Calculations on Ba<sub>3</sub>HfTi<sub>2</sub>O<sub>9</sub> [P-3m1, no. 164] with vdW-DF-cx yield a formation energy per atom of -3.53 eV atom⁻¹.

Calculations on FrCuNpSe<sub>3</sub> [Cmcm, no. 63] with r2SCAN+rVV10 yield a conduction-band effective mass along a of 2.0 m_0 and an electron effective mass m<sub>e</sub>* along the c direction of 4.1 m_0.

Calculations on YAlO<sub>3</sub> [Ia-3, no. 206] (site: Y1) with r2SCAN+U ΔSCF, scaled to measurement yield an estimated position of the lowest-energy 4f–5d absorption of trivalent cerium of 2.76 eV.

Calculations on Sc<sub>6</sub>Ge<sub>2</sub>BiTe<sub>3</sub> [C2/m, no. 12] with r2SCAN (remark: metallic, and in good metals electrons carry most of the heat) yield a B/G ratio of 1.57, a P-wave velocity V<sub>P</sub> of 4.73 km s⁻¹, a transverse speed of sound of 2.77 km s⁻¹, an average sound speed v<sub>avg</sub> of 3.07 km s⁻¹, a Debye temperature θ<sub>D</sub> of 316 K and a κ<sub>ph</sub>,min of 0.68 W m-1 K-1.

Calculations on Sr<sub>2</sub>Rh<sub>4</sub>GeSb<sub>3</sub> [P-4m2, no. 115] with r2SCAN yield a density of states at the Fermi energy of 0.61 per eV per atom.

With MACE-MPA-0 (machine-learned potential), we obtain for ScBiGa<sub>2</sub>O<sub>6</sub> [P-3, no. 147] an elastic stiffness constant C<sub>44</sub> of 93.68 GPa, a Poisson's ratio (Hill) of 0.315, an isotropic aggregate V<sub>P</sub> of 6.078 km s⁻¹, a polycrystalline shear wave velocity of 3.160 km s⁻¹ and a Debye characteristic temperature from elastic data of 454.6 K.

With r2SCAN+D3(BJ), we obtain for Zr<sub>2</sub>SnSSe<sub>5</sub> [Cm, no. 8] a volume per atom of 25.7 Å³/atom.

Calculations on CuFe2InSe4 [I-42m] with r2SCAN+U and PBEsol+U (remark: signs depend on the cell's orientation) yield a d14 coefficient of 1.5 pC/N and a d36 coefficient of 1.6 pC/N.

Calculations on Ca5Ga3 [I4/mcm] with r2SCAN yield a Ca RMS displacement per axis at 0 K of 0.059 Å and a Ga RMS displacement per axis at 0 K of 0.051 Å.

With MACE-MPA-0 (machine-learned potential), we obtain for Ni2Pd2Au [Pmmn] (2 + 2 superlattice) a K<sub>0</sub> of 155 GPa.

With r2SCAN, we obtain for Ca2NiCuN [P4/mmm] a reflectance at 450 nm of 48 %, a reflectance at 550 nm of 47 %, a reflectance at 633 nm of 50 % and a reflectance at 650 nm of 51 %.

With r2SCAN, we obtain for Ta<sub>2</sub>Pd [Fmmm, no. 69] an abs(C<sub>Q</sub>) for Pd of 41.9 MHz and a max. NQR freq. (Pd) of 12.3 MHz.

With r2SCAN+rVV10 with HSE06 band edges, we obtain for a Si dopant on an As site in K<sub>2</sub>GeAs<sub>2</sub> [Ibam, no. 72] (defect formation energy minimized over growth conditions) (remark: further charges may be stable) an energy of defect formation with the Fermi level at the gap centre of 1.40 eV.

With HSE06, we obtain for CuAu-ordered InGaP<sub>2</sub> [P-4m2, no. 115] a formation energy per atom of -0.40 eV atom⁻¹.

With PBEsol+DMFT at 600 K, paramagnetic, we obtain for MnAlB<sub>3</sub>O<sub>7</sub> [C2/m, no. 12] (double counting: following, bands: pbesol, kelvin: 600) a DMFT band gap in the paramagnetic phase of 5.8 eV, a largest screened local moment along one axis from paramagnetic DMFT of 4.93 μB and a maximum instantaneous local moment along a single axis (DMFT) of 4.93 μB.

Calculations on Tb on Cs's site in Cs3Tb2DyS6 [C2/m] (site 4g at 0 0.33 0) with r2SCAN+rVV10 with HSE06 band edges (remark: further charges may be stable) yield a zero-phonon energy for hole capture at a centre of charge +1 of 2.36 eV.

Calculations on Sr<sub>2</sub>Ru<sub>2</sub>GeSi [P4mm, no. 99] with r2SCAN yield an abs(C<sub>Q</sub>) for Ge of 9.36 MHz, a max. NQR freq. (Ge) of 1.56 MHz, a main component V<sub>zz</sub> of the EFG tensor at Si of 2.12 ×10²¹ V/m² and an asymmetry parameter of the electric field gradient at Si of 0.00.

Calculations on Ca2Au3Al4Si2 [Cmmm] with r2SCAN yield a 5d orbital population per Au atom (occupied states) of 9.6, an E<sub>F</sub>-referenced center of mass of the occupied Au 5d partial DOS of -5.97 eV, a 3p orbital population per Al atom (occupied states) of 2.4, an E<sub>F</sub>-referenced center of mass of the occupied Al 3p partial DOS of -3.69 eV, a 3p orbital population per Si atom (occupied states) of 3.4 and an E<sub>F</sub>-referenced center of mass of the occupied Si 3p partial DOS of -3.32 eV.

Calculations on the TiAl(101)/LaAlO<sub>3</sub>(11−20) interface with r2SCAN+rVV10 (remark: this method failed a lab check: a work of adhesion's change between two substrates) yield a work of separation (WoS) of 1.83 J m-2, a W<sub>ad</sub> (capped at 2γ_metal) of 1.83 J m-2 and an equilibrium contact angle of 96.2 degrees.

Calculations on ZrNb(PO<sub>4</sub>)<sub>3</sub> [R3c, no. 161] with r2SCAN yield a peak center of the strongest Raman line of 1104 1/cm, a percentage of the total Raman spectral area in the strongest line of 9, a Raman scattering efficiency of the most intense mode of 55 ×10⁻⁹ per cm per sr, a Raman efficiency summed over all modes of 580 ×10⁻⁹ per cm per sr and an average ion-clamped dielectric constant of 3.13.

With r2SCAN with HSE06 band edges, we obtain for a Cl dopant on an O site in barytocalcite BaCa(CO<sub>3</sub>)<sub>2</sub> (Wyckoff position 2e at (0.64, 0.25, 0.51)) (remark: further charges may be stable) a zero-phonon line energy E<sub>ZPL</sub> for capture of an electron by the defect with charge +1 of 3.39 eV and a classical barrier for nonradiative electron capture in the +1 charge state of 0.07 eV.

With r2SCAN, we obtain for PdCd<sub>2</sub>In [P6<sub>3</sub>/mmc, no. 194] a crystal density of 9.16 g/cm3, a ΔE vs. competing phases of 25 meV/atom, an E<sub>coh</sub> per atom of 2.47 eV atom⁻¹ and a D(E<sub>F</sub>) of 0.25 per eV per atom.

Calculations on the (111) surface of Fe3Ge [Fm-3m] (ending in half a plane of Ge over Fe) with r2SCAN yield an isotropic part of the surface stress tensor (positive for tension) of 1.5 N/m.

With r2SCAN+U, we obtain for Li<sub>6</sub>PuO<sub>6</sub> [R-3m, no. 166] an abs(C<sub>Q</sub>) for O of 2.35 MHz and a max. NQR freq. (O) of 0.652 MHz.